DFT (r2SCAN) run on Ba2MgB2S6 (C2/m, no. 12) finished: hole mass (along b) = 0.43 m_e, hole mass (at 3° from a) = 0.94 m_e, hole mass (at 3° from the normal to the ab plane) = 33 m_e
r²SCAN+rVV10 run on orthorhombic CuGeO3 (Pmma, no. 51), evaluated at temperature T = 300 K finished: lattice thermal conductivity = 9.8 W/(m K), isotopically pure lattice thermal conductivity = 10 W/(m K), lattice thermal conductivity in 100 nm grains = 7.6 W/(m K), lattice thermal diffusivity = 3.8 mm²/s, isochoric heat capacity = 2.59 MJ/(m³ K), heat capacity weighted anharmonic linewidth percent of frequency = 1.9
SevenNet-l3i5 (machine-learned potential) run on ZrTe5 (Cmcm, no. 63) (remark: doubtful: it includes the strain energy of another functional's geometry) finished: formation energy = -0.5 eV per atom
DFT (r2SCAN) run on V6CoPt (Pm-3, no. 200) finished: shear modulus = 114 GPa, Young's modulus = 293 GPa, Poisson ratio = 0.28, density = 8.89 g/cm³, hydrostatic bulk modulus = 223 GPa, universal anisotropy index = 0.27